Computed values

| Compound | Symmetry | System | Functional | Remark | Result | experiment |
|---|---|---|---|---|---|---|
| Al2BiSb | I-42d | - | r2SCAN+rVV10 | - | crystal density 5.24 g/cc; crystal binding energy relative to isolated atoms 3.31 eV atom⁻¹ | - |
| B3 Be1 Hf2 | P6/mmm | - | DFT (r2SCAN) | - | crystal density 10.48 g/cc; energy relative to competing phases 2 meV/atom; crystal binding energy relative to isolated atoms 6.74 eV atom⁻¹; density of states at the Fermi level 0.19 per eV per atom | - |
| BiInSe3 | R3m | - | vdW-DF-cx | - | crystal density 7.00 g/cc; energy relative to competing phases -6 meV/atom | - |
| Mo1 N3 Y2 | Pmc21 | - | DFT (r2SCAN) | - | crystal density 6.82 g/cc; energy relative to competing phases 71 meV/atom; crystal binding energy relative to isolated atoms 6.16 eV atom⁻¹; density of states at the Fermi level 0.16 per eV per atom | - |
| Cu3 Fe2 O12 W2 | Pn-3 | - | r2SCAN+U | - | crystal density 7.04 g/cc; energy relative to competing phases 23 meV/atom | - |
| F6 Ga1 Lu1 | R-3 | - | DFT (r2SCAN) | - | crystal density 5.142 g/cc; mean NN distance 1.918 Å; lattice parameter a 5.358 Å; c lattice constant 13.98 Å; average nearest-neighbor distance at the 6-coordinate Lu site 2.134 Å | - |
| Mo2 N3 W1 | P-31m | - | DFT (r2SCAN) | - | crystal density 10.47 g/cc; energy relative to competing phases 116 meV/atom; crystal binding energy relative to isolated atoms 6.02 eV atom⁻¹; density of states at the Fermi level 0.12 per eV per atom | - |
| Au1 Sn1 | R-3m | - | DFT (PBEsol) | - | crystal density 11.73 g/cc; mean NN distance 2.830 Å; lattice parameter a 3.791 Å; c lattice constant 10.77 Å; shortest distance between gold and a neighbouring atom 2.830 Å | Au1 Sn1 (δ, NiAs type, P63/mmc): density 11.74 g/cm³ |
| S4 Zr3 | R3m | NM calculation | DFT (r2SCAN) | - | crystal density 4.70 g/cc; crystal binding energy relative to isolated atoms 5.83 eV atom⁻¹; density of states at the Fermi level 0.932 per eV per atom | - |
| CaTeO3 | P21 | - | DFT (r2SCAN) | - | crystal density 4.17 g/cc; energy relative to competing phases 16 meV/atom; crystal binding energy relative to isolated atoms 4.69 eV atom⁻¹ | - |
| a-Si0.74Sc0.26O1.87 | - | - | a learned potential | - | density (d) 2.490 g/cc; number density 68.979 atoms/nm³; coordination number averaged over all cations 4.356 | - |
| Ge2 S1 Se1 | Pmc21 | - | rev-vdW-DF2 | - | crystal density 4.78 g/cc; energy relative to competing phases 9 meV/atom | - |
| Au2 F8 Fe1 | P21/c | - | r2SCAN+U | - | crystal density 6.36 g/cc | - |
| B1 Mg3 N1 | P-3m1 | - | DFT (PBEsol) | - | crystal density 2.33 g/cc; energy relative to competing phases 209 meV/atom; density of states at the Fermi level 0.23 per eV per atom | - |
| a-Si0.57Ta0.2Mg0.15Al0.08OxNy (N/(N+O) = 0.26) | - | - | a learned potential | - | density (d) 3.884 g/cc; number density 74.792 atoms/nm³; coordination number averaged over all cations 4.356 | - |
| a-B0.62Ti0.17Si0.15Al0.06O1.66 | - | - | r2SCAN+rVV10 | a learned potential made the glass | mass per unit volume 2.320 g/cc; E-modulus 42.967 GPa; average number of nearest neighbors per cation 3.559; average bond length 1.546 Å; formation energy relative to the pure elements -2.756 eV atom⁻¹ | - |
| Si5 Ti2 | Fddd | - | DFT (r2SCAN) | - | crystal density 4.01 g/cc; energy relative to competing phases 173 meV/atom; crystal binding energy relative to isolated atoms 4.97 eV atom⁻¹; density of states at the Fermi level 0.41 per eV per atom | - |
| amorphous Si50Mg40Li10 oxide | - | - | r2SCAN+rVV10 | a learned potential made the glass | mass per unit volume 2.610 g/cc; E-modulus 80.907 GPa; average number of nearest neighbors per cation 4.275; average bond length 1.832 Å; formation energy relative to the pure elements -2.946 eV atom⁻¹ | - |
| C5 Ge3 Mo4 Zr4 | P-3m1 | - | DFT (PBEsol) | - | crystal density 7.84 g/cc; energy relative to competing phases 36 meV/atom; density of states at the Fermi level 0.44 per eV per atom | - |
| Li8Nb8WMo9B54 | P31m | - | DFT (r2SCAN) | - | crystal density 5.80 g/cc; energy relative to competing phases 6 meV/atom; crystal binding energy relative to isolated atoms 6.28 eV atom⁻¹; density of states at the Fermi level 0.08 per eV per atom | - |
| Cs6GaSb3 | P21/m | - | r2SCAN+rVV10 | - | crystal density 4.73 g/cc; energy relative to competing phases -58 meV/atom; crystal binding energy relative to isolated atoms 2.24 eV atom⁻¹ | - |
| Pr3InO | Pm-3m | - | DFT (r2SCAN) | - | crystal density 7.27 g/cc; energy relative to competing phases -78 meV/atom; density of states at the Fermi level 0.46 per eV per atom | - |
| TaNbO4 | I41/a | - | DFT (r2SCAN) | - | crystal density 7.98 g/cc; energy relative to competing phases 43 meV/atom; crystal binding energy relative to isolated atoms 7.13 eV atom⁻¹ | - |
| B29C5Fe66 metallic glass | - | - | DFT (r2SCAN) | a learned potential made the glass | volumetric mass density 7.05 g/cc | - |
| C4H4CuO6 | P21212 | - | r2SCAN+rVV10 | - | crystal density 2.73 g/cc | - |
| Mo2 N6 W1 | P1 | - | DFT (r2SCAN) | - | crystal density 5.95 g/cc; energy relative to competing phases 72 meV/atom; crystal binding energy relative to isolated atoms 5.71 eV atom⁻¹; density of states at the Fermi level 0.02 per eV per atom | - |
| Co3 Ge5 Pr2 | Ibam | - | DFT (r2SCAN) | - | crystal density 7.97 g/cc | - |
| amorphous Ti43La31Ta21Nb5 oxide | - | - | r2SCAN+rVV10 | a learned potential made the glass | mass per unit volume 5.823 g/cc; E-modulus 98.884 GPa; average number of nearest neighbors per cation 6.319; average bond length 2.164 Å; formation energy relative to the pure elements -3.413 eV atom⁻¹ | - |
| As3 In2 S6 Zr6 | P63/m | - | DFT (r2SCAN) | - | crystal density 5.05 g/cc; energy relative to competing phases 88 meV/atom; crystal binding energy relative to isolated atoms 5.20 eV atom⁻¹; density of states at the Fermi level 0.30 per eV per atom | - |
| Cu1 K1 Mn1 S2 | I-4m2 | - | DFT (r2SCAN) | - | crystal density 3.61 g/cc; energy relative to competing phases -17 meV/atom; crystal binding energy relative to isolated atoms 3.81 eV atom⁻¹ | - |
| Ti3 W1 | Cmcm | - | DFT (r2SCAN) | - | crystal density 8.22 g/cc | - |
| a-Nb0.45Ta0.33Hf0.22O2.39 | - | - | r2SCAN+rVV10 | a learned potential made the glass | volumetric mass density 6.08 g/cc | - |